DFT results

Task: estimate the DFT-HSE06 result for a-Si–Sr–Al–O (16.5 at.% Si, 13.4 at.% Sr, 9.4 at.% Al and 60.6 at.% O) (remark: a learned potential made the glass).
Answer: calculated energy gap including band tails 5.257 eV

Q: What does DFT-HSE06 give for a-Si–Sr–Sc–O–N (26.5 at.% Si, 7.3 at.% Sr, 4.6 at.% Sc, 50.5 at.% O and 11.1 at.% N) (remark: a learned potential made the glass)?
A: The calculated energy gap including band tails is 4.410 eV.

Q: What does DFT-HSE06 give for a-Mg–Si–Al–Ti–O (14.2 at.% Mg, 12.6 at.% Si, 8.7 at.% Al, 4 at.% Ti and 60.5 at.% O) (remark: a learned potential made the glass)?
A: The calculated energy gap including band tails is 4.813 eV.

Task: estimate the DFT-HSE06 result for a-Si–La–Mg–O–N (30.8 at.% Si, 4.1 at.% La, 2.6 at.% Mg, 46.2 at.% O and 16.2 at.% N) (remark: a learned potential made the glass).
Answer: calculated energy gap including band tails 4.741 eV

Q: What does DFT-HSE06 give for a-Si–Sr–O–N (30.1 at.% Si, 7.5 at.% Sr, 51.8 at.% O and 10.6 at.% N) (remark: a learned potential made the glass)?
A: The calculated energy gap including band tails is 4.425 eV.

Q: What does DFT-HSE06 give for a-Si–Sc–O (30.2 at.% Si, 3.7 at.% Sc and 66 at.% O) (remark: a learned potential made the glass)?
A: The calculated energy gap including band tails is 6.198 eV.

Q: What does DFT-HSE06 give for a-Mg–Si–Ti–O (18.1 at.% Mg, 17.3 at.% Si, 3.9 at.% Ti and 60.6 at.% O) (remark: a learned potential made the glass)?
A: The calculated energy gap including band tails is 4.580 eV.

Q: What does DFT-r2SCAN give for amorphous Si64La29Ti7 oxide (remark: a learned potential made the glass)?
A: The calculated energy gap including band tails is 3.523 eV.

Q: What does DFT-HSE06 give for a-Si–Y–Al–O–N (29.6 at.% Si, 5.5 at.% Y, 1.8 at.% Al, 48.5 at.% O and 14.5 at.% N) (remark: a learned potential made the glass)?
A: The calculated energy gap including band tails is 4.739 eV.